When the (20-1) facet of Sr2LiGe2 [C2/m, No. 12] is calculated with DFT-r2SCAN (remark: on (20−1), with the saddle 0.05 eV below the gas), the energy barrier for dissociating gaseous NH3 on the surface (r²SCAN) is 0.00 eV.
When Ga5AuCa2 [Cmcm, No. 63] is calculated with DFT-r2SCAN, the enthalpy of formation is -0.55 eV per atom.
We ran DFT-r2SCAN on Cu2Pt3Fe3 [Immm, No. 71] and found that its ω_p is 5.30 eV, its rms Fermi velocity ⟨v_F²⟩^(1/2) is 5.80 ×10⁵ m/s, its λ × ρ_0 is 11.7 ×10⁻¹⁶ Ω m², its minimum plasma energy ħω_p is 4.88 eV, its largest intraband plasma frequency is 5.75 eV and its ρ × λ (best axis) is 9.96 ×10⁻¹⁶ Ω m².
When Sn5Mg2Te8 [P-3m1, No. 164] is calculated with DFT-r2SCAN, the enthalpy of formation is -0.43 eV per atom.
When ordered Mg0.5Hg0.25Zn0.25Se [I-42m, No. 121] is calculated with r2SCAN and r2SCAN+rVV10, the wavenumber of the highest-lying longitudinal polar phonon is 330 cm⁻¹.
We ran MACE-MPA-0 (machine-learned potential) on ZrSrTeO6 [P312, No. 149] and found that its lowest optical-branch frequency at the BZ center (negative for an imaginary mode) is 93.19 cm⁻¹.
When the (010) surface of La2TiNbO3N3 [Pm] is calculated with DFT-r2SCAN, the E_surf is 1.31 J/m^2.
We ran DFT-r2SCAN on TiMnCu4Al2 [P4/mmm] and found that its shear modulus G is 59.5 GPa, its Young's modulus is 156 GPa, its transverse contraction ratio is 0.31, its mass per unit volume is 6.46 g/cc, its bulk modulus is 138 GPa and its A_U is 3.0.